Computed values

pyrite-type GeN2 [Pa-3]
functional: LDA
remark: without LO-TO splitting
top optical phonon: 1031 cm-1

Fm-3m Al(110) on C2/m Sb2AsS2(20-1)
functional: r2SCAN+rVV10
shortest distance across: 2.55 Å
interface dipole: 0.0302 eV

MgIrGe2 [Cmcm]
functional: r2SCAN
interband ε2 (0.5 eV): 27
interband ε2 (0.75 eV): 37
interband ε2 (1 eV): 23
interband ε2 (1.25 eV): 18
interband ε2 (1.5 eV): 18
interband ε2 (2 eV): 19

(010) monoclinic AgCd2InS4 surface [Cm, monoclinic]
functional: r2SCAN+rVV10
surface energy: 0.5 J/m2